Simulation summary

| Compound | Space group | System | lab value | Theory | Remark | Result |
|---|---|---|---|---|---|---|
| Ag3Bi2 | C2/m | - | - | DFT-PBEsol | - | density of states within about 0.2 eV of the Fermi level 0.367 states/eV per atom |
| C6H20FeN14O8 | P-1 | - | - | r2SCAN+rVV10 shifted to the HSE06 gap | - | onset of direct absorption at 1 per μm 3.22 eV; calculated onset above band gap 0.15 eV; onset of direct absorption at 10 per μm 3.29 eV; direct absorption at 589 nm 0.00 per μm; efficiency of an ideal solar cell 0.5 μm thick by direct absorption 2.0 % |
| alpha-divanadium carbide | - | - | - | DFT (r2SCAN) | - | electrons per atom (filled shells, V 3d) 3.9; band centre from the Fermi level (filled shells, V 3d) -2.08 eV; electrons per atom (filled shells, C 2p) 3.4; band centre from the Fermi level (filled shells, C 2p) -4.24 eV |
| Rb2InAlS4 | P2/m | - | - | DFT-PBEsol | - | mean electron effective mass 0.34 m_e |
| Sr4TiN4 | P-1 | - | - | DFT (r2SCAN) | - | field gradient Vzz (Ti) -2.88 ×10²¹ V/m²; field gradient's asymmetry (Ti) 0.76; quadrupole coupling size (Ti) 17.2 MHz; highest NQR line (Ti) 3.46 MHz |
| YScAl4 | F-43m | - | - | DFT (r2SCAN) | - | electron-phonon coupling constant λ 0.301; electrons' mean free path at 300 K 8.032 nm |
| BaAl4S7 | Pmn2_1 | Ba interstitial, growth conditions most conducive to defect formation | - | r2SCAN with HSE06 band edges | further charges may be stable | formation energy with Fermi level at valence band top (charge +2) -0.58 eV; formation energy with Fermi level at valence band top (charge +1) 2.64 eV; formation energy with Fermi level at valence band top (charge 0) 6.22 eV |
| CdCN2 (01-12) (R-3m) with a C (100) (Fd-3m) overlayer | - | - | - | r2SCAN+rVV10 | - | work of separation 2.26 J/m²; shortest distance across 1.28 Å; interface dipole 0.270 eV |
| V2Al3 | C2/m | - | - | DFT-PBEsol | - | density of states within about 0.2 eV of the Fermi level 0.402 states/eV per atom |
| Zr3RuO | Cmcm | - | - | DFT (r2SCAN) | - | absorption of a small sphere in water (400 to 700 nm) 14 μm²/μm³; absorption of a small sphere in water (700 to 1350 nm) 5.0 μm²/μm³ |
| Sr2Cu2HfS5 | C2/m | T/K = 300 | - | DFT (r2SCAN) | - | lattice thermal conductivity (a) 1.2 W/(m K); lattice thermal conductivity (b) 2.9 W/(m K); lattice thermal conductivity (c) 1.1 W/(m K) |
| CaNiCu2 | R-3m | - | - | DFT (r2SCAN) | - | phonon energy below which half of the resistivity at 77 K lies 11 meV |
| CaCoF5 | C2/m | -2% biaxial strain parallel to (001) | - | DFT (r2SCAN) | - | net magnetic moment 0.00 μB/atom |
| Na6MnS4 | P6_3mc | - | - | DFT (r2SCAN) | - | energy above hull 0.0 meV/atom; cohesive energy 3.23 eV/atom; density 2.22 g/cm³ |
| Ti3O4 | Fmm2 | - | - | r2SCAN+U | - | volume 10.5 Å³/atom |
| AlMo3O6 | R32 | - | - | DFT (r2SCAN) | - | formation energy -2.13 eV/atom |
| Sr4Se3S | R-3m | T/K = 600 | - | r2SCAN+rVV10 | - | lattice thermal conductivity (a) 4.2 W/(m K); lattice thermal conductivity (b) 4.2 W/(m K); lattice thermal conductivity (c) 3.8 W/(m K) |
| NdNiSi2 | Cmcm | - | - | DFT (r2SCAN) | - | superconducting gap without 4f moments 0.048 meV; London penetration depth without 4f moments 50 nm; coherence length without 4f moments 1900 nm; Sommerfeld coefficient with phonon enhancement 5.3 mJ/(K² mol of formula units); states of both spins at Fermi level 0.41 per eV per atom; plasma energy 4.7 eV |
| Ti2AuZn | Pmmm | - | - | DFT (r2SCAN) | - | mean Bader basin volume (Ti) 11.6 Å³; mean Bader basin volume (Au) 23.6 Å³; mean Bader basin volume (Zn) 17.7 Å³ |
| V2IrC | R3m | - | - | SOGGA | doubtful: it includes the strain energy of another functional's geometry | formation energy -0.58 eV/atom |
| chalcopyrite cadmium silicon arsenide | - | - | band gap = 1.52 eV | HSEsol | - | calculated band gap 1.54 eV |
| MgAg12In3 | P4/mmm | - | - | DFT (r2SCAN) | - | states at the Fermi level 0.28 per eV per atom |
| ZrAl3 (001) (I4/mmm) with a ScAl3 (100) (Pm-3m) overlayer | - | - | - | r2SCAN+rVV10 | - | work of separation 3.58 J/m²; shortest distance across 2.90 Å; contact potential 0.0943 eV |
| copper(II) iodate | P2_1 | - | - | r2SCAN and HSE06 | - | elastic constant (C11) 82.3 GPa; elastic constant (C12) 23.1 GPa; elastic constant (C13) 33.2 GPa; elastic constant (C22) 31.1 GPa; elastic constant (C23) 33.9 GPa; elastic constant (C33) 92.4 GPa |
| CsRb5C2O6F2 | Pm | - | - | DFT (r2SCAN) | - | mean electron effective mass 0.55 m_e |
| Cd5ZnSe3Te3 | P3m1 | - | - | hybrid DFT (HSE06) | doubtful: it includes the strain energy of another functional's geometry | formation energy -0.66 eV/atom |
| SrAu3Sb2 | P-1 | - | - | r2SCAN+rVV10 | - | calculated band gap 0.00 eV |
| K3LuGe2O7 | P6_3/mmc | - | - | DFT (r2SCAN) | - | hole mass (in the ab plane) 2.1 m_e |
| Fr2TeSe8 | P-1 | - | - | r2SCAN+rVV10 | - | formation energy -0.43 eV/atom |
| spinel magnesium orthogermanate | - | O-site N | - | r2SCAN with HSE06 band edges | - | transition level above valence band (+1/0) 1.71 eV; transition level below conduction band (+1/0) 3.52 eV; transition level above valence band (0/-1) 3.14 eV; transition level below conduction band (0/-1) 2.08 eV |
| Sr4PbTe3Se2 | Cm | - | - | rev-vdW-DF2 | - | volume 34.5 Å³/atom |
| URhPO | P4/nmm | - | - | DFT (r2SCAN) | - | magnetisation 0.43 T; spin polarisation at Fermi level 27 % |